| Formula | Space group | Theory | Cell volume V (6 atoms) [Å³] |
|---|---|---|---|
| Cu3TlS2 | P-3m1, no. 164 | DFT (r2SCAN) | 138.9 |